DFT results

rev-vdW-DF2 gives CdSiAsF [P3m1] a volume of the unit cell of 163.9 Å³ and a number of formula units Z of 2.

GGA-PBEsol gives YGa3Al2N6 [P2] (remark: doubtful: it relaxed to a cell whose proportions differ from the given one's by over 8%) a volume of the unit cell of 144.0 Å³ and a number of atoms in the cell of 12.

r²SCAN predicts that Sr4MgSe5 [I4/mmm] has a volume of the unit cell of 582.7 Å³ and a number of atoms in the cell of 20.

GFN1-xTB (tight binding) predicts that Ga2AlAs3 [P3m1] has a volume of the unit cell of 139.3 Å³ and a number of formula units Z of 1.

r²SCAN gives Ac3BC2N [Cmcm] a volume of the unit cell (Z = 4) of 608.7 Å³ and a volume per atom of 21.74 Å³.

N12 predicts that InGa6As3Sb4 [R3m] has a volume of the unit cell (hexagonal axes, 42 atoms) of 1127 Å³.

rev-vdW-DF2 predicts that Ru5Cu [P-6m2] has a volume of the unit cell of 80.12 Å³ and a number of formula units Z of 1.

GGA-PBEsol predicts that Mg2Zn2SnPbO8 [C2/m] has a volume of the unit cell (28 atoms) of 331.4 Å³.

r²SCAN gives Zr6Rh2N [C2/m] a volume of the unit cell (18 atoms) of 338.9 Å³ and a volume per atom of 18.83 Å³.

PET-OMat-S+D3(BJ) (machine-learned potential) gives Gd2OS2 [P21/c] a volume of the unit cell of 389.4 Å³, a number of formula units Z of 4 and a volume per atom of 19.47 Å³.

mBEEF predicts that Pb2TiNbO6 [P4/mmm] has a volume of the unit cell (10 atoms) of 128.2 Å³.

r2SCAN+rVV10 gives Sr4SbSe2 [Cmcm] a volume of the unit cell of 970.5 Å³ and a number of formula units Z of 4.

r2SCAN+SOC gives TiIrZn2 [F-43m] a volume of the unit cell (Z = 4) of 228.2 Å³.

r2SCAN+U+rVV10 predicts that LuFe2O4 [P2/m] has a volume of the unit cell (Z = 2) of 170.8 Å³.

revTPSS predicts that SrAg2Ga2 [I4/mmm] has a volume of the unit cell of 213.9 Å³ and a number of atoms in the cell of 10.

HSE predicts that Pt4Cu [I4/m] has a volume of the unit cell of 145.8 Å³ and a number of atoms in the cell of 10.